formula & space group & method & result \\
\hline
CoNiPt$_4$ & P4/mmm & r²SCAN & bare intraband plasma frequency ħω_p 7.01 eV; unscreened plasma energy (minimum over polarisation directions) 5.83 eV; −Re(ε)/Im(ε) at a wavelength of 633 nm 0.64; percentage of solar radiation absorbed by an opaque slab 26 %; VLT (10 nm film) 18 %; bandwidth of hyperbolic dispersion 0.00 eV \\
Fe$_2$CoAuN & P4/mmm & r²SCAN & bare intraband plasma frequency ħω_p 3.62 eV; unscreened plasma energy (minimum over polarisation directions) 3.48 eV; first (lowest) plasmon energy 10.61 eV; percentage of solar radiation absorbed by an opaque slab 48 %; VLT (10 nm film) 27 %; bandwidth of hyperbolic dispersion 0.00 eV \\
HfVB$_4$ & P6/mmm & r²SCAN & bare intraband plasma frequency ħω_p 5.80 eV; unscreened plasma energy (minimum over polarisation directions) 5.07 eV; first (lowest) plasmon energy 23.41 eV; −Re(ε)/Im(ε) at a wavelength of 633 nm 0.28; percentage of solar radiation absorbed by an opaque slab 41 %; VLT (10 nm film) 30 % \\
Hf$_2$TiInC & P4/mmm & r²SCAN & bare intraband plasma frequency ħω_p 3.04 eV; first (lowest) plasmon energy 16.22 eV; percentage of solar radiation absorbed by an opaque slab 53 %; VLT (10 nm film) 23 %; bandwidth of hyperbolic dispersion 0.00 eV; mean imaginary dielectric constant ε₂ due to interband transitions at wavelengths of 800 to 2500 nm 19 \\